DFT results

Compound  Symmetry  Theory  Result
cubic TiMnBa2O6  Fm-3m  r2SCAN+U  maximum oxygen nuclear quadrupole resonance (NQR) frequency 1.65 MHz
tetragonal Ir5WMg2B2  P4/mbm  r2SCAN meta-GGA  maximum boron nuclear quadrupole resonance (NQR) frequency 0.103 MHz
Cs2KCrBr6  Fm-3m  r2SCAN+U+rVV10  maximum bromine nuclear quadrupole resonance (NQR) frequency 92.3 MHz